Crystal; Symmetry; Case; Method; Magnetic ions' share of the states at the poorer edge of the gap by DMFT, taken as 0 if there is no gap or a wide band sets it [%]
ordered Zr₀.₅Ti₀.₅N; P4/mmm; -; PBEsol+DMFT at 600 K; 0.00
FeCo4; I4/m; j: 0.4, double counting: fixed, bands: r2scan, kelvin: 600; r²SCAN+DMFT at 600 K with J = 0.4 eV and a fixed double counting; 0.00